According to r²SCAN, the C_P–C_P pair in zinc-blende InP (remark: the host may rearrange around C_P–C_P(0)) has a metastable ε(+/0) − Ev of 0.43 eV.
According to r²SCAN+rVV10, Rb2NpCl2F4 (C2/m) has a volume of 24.8 Å³/atom.
At the GGA-PBEsol level, the Ir_Co defect in cobalt silicide CoSi4 (No. 152) (1 out of 6) shows a density of electronic states g(E) within roughly 0.4 eV on either side of the Fermi level of 0.236 states/eV per atom.
According to HSE, the cesium potassium scandium arsenide Cs2KScAs2 (No. 72) has a calculated direct band gap of 1.87 eV and a bandgap calculated with spin–orbit coupling (SOC) of 1.87 eV.